DFT results

At the r2SCAN level, Ca$_8$LaPt$_6$ (R$\bar{3}$) shows a permittivity at 633 nm (ε1) of -2.9 and a permittivity at 633 nm (ε2) of 5.7.